{"formula": "Al3Y5", "sg": "I4/mcm", "xc": "DFT-r2SCAN", "energy above hull [meV/atom]": 3, "cohesive energy [eV/atom]": 4.29, "states at Fermi level [per eV per atom]": 0.73, "unenhanced Sommerfeld coefficient [mJ/(mol K²)]": 13.76, "density [g/cm³]": 4.14}